Computed values

Within MS-PBEl, VMoSi3Ge (Cm, monoclinic) (remark: doubtful: it includes the strain energy of another functional's geometry) is found to have a heat of formation of -0.34 eV/atom.

Ti3Co4Ga (R-3m, rhombohedral) was studied in r2SCAN, where its heat of formation equals -0.46 eV/atom.

Within LDA, Sc2Sn (P63/mmc) is found to have a heat of formation of -0.64 eV/atom.

Within HSE06, Ag2ZnBr4 (I-4, tetragonal) is found to have a heat of formation of -0.80 eV/atom.